Formula, Space group, Method, Remark, Net magnetic moment [μB/formula unit]
orthorhombic WB, "Pnma, No. 62", DFT (r2SCAN), -, 0.00
tetragonal AgCo2Hf, "P4/mmm, No. 123", DFT-PBEsol, another spin order may be lower, 0.84
monoclinic CaGe3Se4, "Pm, No. 6", r2SCAN+rVV10, -, 0.00
MgZrN2, I41/amd, hybrid DFT (HSE06), -, 0.00
hexagonal ZrCl3, "P63/mcm, No. 193", BEEF-vdW, -, 0.00
tetragonal AgMnSc2C, "P4/mmm, No. 123", DFT-PBEsol, not the ground state, 1.39
orthorhombic CoFeMg, "Imma, No. 74", DFT (r2SCAN), -, 4.2
cubic Ru2VAs, "Fm-3m, No. 225", DFT-PBE, -, 1.90
tetragonal NiSr2TeO6, "I4/m, No. 87", PBE0, not the ground state, 2.0
rhombohedral Al8ZrC7, "R-3m, No. 166", hybrid DFT (HSE06), -, 0.00
cubic In3MnBa, "Pm-3m, No. 221", DFT-PBEsol, other calculations of this phase find no net moment, 1.45
TiCrN2, P-6, RPBE, -, 0.18
hexagonal Fe2SeTe, "P-6m2, No. 187", DFT-PBEsol, another spin order may be lower, 3.36
cubic FeRuTiSc, "F-43m, No. 216", DFT (r2SCAN), doubtful; another spin order may be lower, 0.65
monoclinic Ta2FeZn2O8, "C2/c, No. 15", r2SCAN+U, -, 0.00
NiCo2SnO6, Pc, r2SCAN+U+rVV10, -, 2.0